Calculated properties

cubic NiP2 [Pa-3], temperature: 300, doping: 20 by r2SCAN with spin-orbit coupling => transport effective mass of electrons for n = 10²⁰ cm⁻³ at 300 K 0.94 mₑ, hole conductivity effective mass m*_c (p = 10²⁰ cm⁻³, T = 300 K) 0.23 mₑ, peak thermoelectric power factor (PF) for holes at 300 K with a constant relaxation time of 10 fs 17.8 μW/(cm K²), peak thermoelectric power factor (PF) for holes along the most favourable axis at 300 K with a constant relaxation time of 10 fs 17.8 μW/(cm K²)